With HSE06 with charge correction, and PBE+U band edges corrected to HSE06, we obtain for Li–O in AlN a transition level referenced to the VBM of 1.331 eV. Calculations on Na3NbO4 (C2/m) with r2SCAN yield a high-frequency relative permittivity of 3.20, a min. optical phonon freq. (Γ point) of 55 cm^-1 and a highest Γ-point phonon frequency including LO–TO splitting of 775 cm^-1. With r2SCAN, we obtain for As3CaMg5Sb (P3m1, No. 156) a theoretical band-gap energy of 1.1 eV. Calculations on a neutral Al vacancy in zinc-blende AlP (F-43m) (54-atom cell, P-rich) with PBE (remark: doubtful: it includes the strain energy of another functional's geometry) yield an energy of formation of 3.6 eV. Calculations on ordered Cd0.5Zn0.5Se (P-4m2, No. 115) (under uniaxial strain of -1% in the [001] direction) with Stillinger-Weber (force field) yield an elastic strain energy of 0.504 meV per atom and a uniaxial stress (+ tensile, − compressive) of -0.639 GPa. Calculations on SeTeY (P4/nmm, No. 129) with r2SCAN yield a V/N of 26 Å3/atom. With r2SCAN, we obtain for K2Na4Te5 (Immm) (element: Te) an average Te 3d5/2 screening shift of 0.96 eV. Calculations on TiSiO4 (F-43m) with PBEsol (remark: doubtful) yield a hole eff. mass (directional harmonic avg.) of 1.652 m₀. Calculations on CaGe2Pd2Sr (P2_1, No. 4) with r2SCAN yield a formation energy from the elements of -0.8 eV atom⁻¹. With BLYP, we obtain for CaSn (Cmcm, No. 63) a V/N of 32 Å3/atom. With PBE, we obtain for stannite Cu2FeS4Sn a largest site-resolved magnetic moment of 2.98 μB, a magnetization of 0.00 T, a modulus of the electron spin polarization P(E_F) of 0.0 % and an energy advantage of parallel spin alignment over the best alternative arrangement of -36 meV per magnetic atom. Calculations on Cl3KMn (Pnma, No. 62) with r²SCAN+U yield a largest altermagnetic band splitting of 0.07 eV, a mean altermagnetic spin-splitting energy ⟨ΔE⟩ of 0.006 eV and an energy gain of the most stable altermagnetic configuration over the lowest non-altermagnetic one of 4.5 meV per magnetic atom. With PBE, we obtain for C2TaTi (P4/mmm, No. 123) an enthalpy of mixing ΔH_mix from the Fm-3m end members TaC and TiC of -66.77 meV per atom. With MACE-MPA-0 (machine-learned potential), we obtain for Fe6MnNi (P4/mmm, No. 123) a formation energy from the elements of 0.1 eV atom⁻¹. With PBEsol, we obtain for N3Rb (P4/mmm, No. 123) (external pressure of 4 GPa) a lowest ω_opt(Γ) (< 0 if imaginary) of 132.7 cm^-1. With r2SCAN, we obtain for PdSi3Y2 (P6/mmm, No. 191) a bulk modulus K of 110 GPa. With PET-OMAD-S (machine-learned potential), we obtain for zinc-blende GaAs (F-43m) an isotropic shear modulus μ (Hill approximation) of 37.59 GPa, a Young's modulus (Voigt–Reuss–Hill average) of 94.23 GPa, an elastic stiffness c11 of 97.14 GPa, an elastic stiffness c12 of 46.93 GPa, an elastic stiffness c44 of 49.27 GPa and a ν (Hill average) of 0.253. When GaAs (F-43m) is measured, the shear modulus is 46.6 GPa, the Young's modulus is 124 GPa, the C11 is 117.6 GPa (single crystal), the C12 is 54 GPa (zincblende, 298 K), the C44 is 59.4 GPa (zinc blende) and the Poisson's ratio is 0.24. With MACE-MPA-0 (machine-learned potential), we obtain for Rb (Im-3m, No. 229) (biaxial ε_∥ = +1.6%, (111) plane) an elastic strain energy of 1.236 meV per atom and a direction-averaged in-plane stress σ_ip (positive for tension) of 0.146 GPa. With r²SCAN+rVV10, we obtain for HfLi2O6Te (R3, No. 146) a density ρ of 6.58 g/cm3, an E_hull (compound itself excluded from the hull) of -11 meV per atom and a cohesive energy (E_coh) of 5.33 eV atom⁻¹. With PBEsol, we obtain for AlB2N2P (I-4m2, No. 119) (under uniaxial strain of -3.6% in the [100] direction) a theoretical band-gap energy of 0.4 eV. Calculations on BClO3Si (P-1, No. 2) with vdW-DF-cx yield an energy of exfoliation of 12.7 meV/Å^2. With r²SCAN+rVV10, we obtain for Na2O4U (Cmmm, No. 65) a density ρ of 5.23 g/cm3, an E_hull (compound itself excluded from the hull) of 70 meV per atom and a cohesive energy (E_coh) of 5.57 eV atom⁻¹. In the lab, Na2O4U (Cmmm) shows a density of 5.71 g/cm³ (orthorhombic). Calculations on IrOs2Ta2Zr (Imma, No. 74) with r2SCAN yield a magnetic moment of 0.0 μB/atom. Calculations on CHfNTa (P4/mmm, No. 123) (lattice parameters set to TiTaCN values) with MACE-MPA-0 (machine-learned potential) yield a lowest ω_opt(Γ) (< 0 if imaginary) of 140.8 cm^-1. Calculations on a two-dimensional structure of ordered AlSe0.5S0.5 (R3m, No. 160) (layer count 3) with PBEsol+D3 yield an energy of cleavage of 0.3 J/m². Calculations on PdPt2Bi2Te2 (R3m) with r²SCAN+rVV10 yield a density ρ of 11.44 g/cm3, an E_hull (compound itself excluded from the hull) of 67 meV per atom, a cohesive energy (E_coh) of 4.11 eV atom⁻¹ and a total DOS at the Fermi energy of 0.40 per eV per atom. Calculations on BF4Li (Cmcm, No. 63) with PBE0 yield a theoretical lowest direct bandgap of 11.87 eV, a density ρ of 2.43 g/cm3 and an E_hull (compound itself excluded from the hull) of 19 meV per atom. When BF4Li (P3121) is measured, the density is 1.967 g/cm³. Calculations on N2NaTa (R-3m, No. 166) (biaxial ε_∥ = +4.5%, (0001) plane) with r2SCAN yield an elastic strain energy of 70.75 meV per atom and a direction-averaged in-plane stress σ_ip (positive for tension) of 19.66 GPa. With G0W0 with the Wannier-Mott model (from r²SCAN), we obtain for As2S17Zn14 (Cm, No. 8) an energy of the lowest-lying direct excitonic state at the G₀W₀+BSE level of 2.27 eV. Calculations on beta-CrHgO4 with PBE yield a density ρ of 5.53 g/cm3, an E_hull (compound itself excluded from the hull) of 5 meV per atom and a cohesive energy (E_coh) of 4.07 eV atom⁻¹. Experimentally, CrHgO4 (P21/c) has a density of 6.14 g/cm³. Calculations on Mn2O6Sn (C2/m, No. 12) with r²SCAN+U yield a magnetic moment of 0.7 μB/atom. With r²SCAN+rVV10, we obtain for 1T-IrTe2 a hyperbolic window width ΔE of 0.00 eV, a metric chroma (C*) of 6, a L* value of 72, a CIE a* of 1, a b* color value (+ yellow, − blue) of -6 and a minimum ħω_p over polarizations of 3.98 eV.